First-principles data

* As2In6P3Sb (P1), neutral indium self-interstitial (In(i)), 24 atoms/cell: DFT-LDA calculated gap between filled and empty levels 0.000 eV
* Ba2BiScO5 (I4mm): DFT (r2SCAN) density 6.67 g/cm³, energy above competing phases 31 meV/atom, cohesive energy 5.47 eV/atom
* LuO3Sm (Pnma): DFT (PBE) (remark: 4f levels left out) calculated band gap 2.44 eV
* CoH5Zr2 (I4/m): DFT (r2SCAN) density 6.02 g/cm³, energy above competing phases 49 meV/atom, cohesive energy 3.94 eV/atom, states at Fermi level 0.24 per eV per atom